compound & symmetry & theory & result \\
\hline
Pt₃CoGe₄ & Pm, monoclinic & SevenNet-l3i5 (machine-learned potential) & cell volume V (8 atoms) 127.4 Å³ \\
ordered Na₀.₅Li₀.₅ScS₂ & P3m1, trigonal & PBEsol & cell volume V (16 atoms) 298.9 Å³ \\
SnSiO₄ & Pmma, orthorhombic & rigid-ion Morse (force field) & cell volume V 268.7 Å³; number of formula units Z 2 \\
B₂CO & I-42d, tetragonal & LDA & cell volume V (Z = 4) 99.87 Å³ \\
Ga₂YLa₂ & C2/m, monoclinic & r²SCAN & cell volume V 571.0 Å³; number of formula units Z 4 \\
Mo₂WTaAs₄ & P-6m2, hexagonal & WC & cell volume V 162.4 Å³; number of atoms in the cell 8; volume per atom 20.30 Å³ \\
ZnSiBi₂ & I-42d, tetragonal & HSE06+D3 & cell volume V (16 atoms) 466.2 Å³ \\
KLi4NBr2 & R-3m & PET-OMat-S (machine-learned potential) & cell volume V (hexagonal axes) 448.6 Å³; number of atoms in the cell 24; volume per atom 18.69 Å³ \\